r2SCAN gives Na7Mn2Cl8F3 in R-3m a V/N of 20.4 A^3/atom.

rigid-ion Morse (force field) predicts that SnGe2SiO8 in Imm2 has a lowest zone-center optical phonon frequency (negative if imaginary) of 117.9 cm⁻¹.